compound; symmetry; theory; logarithmic volume derivative of the magnetic moment; B [GPa]
Ni₉Fe₂Ta; P4/mmm, no. 123; r2SCAN; 0.51; 221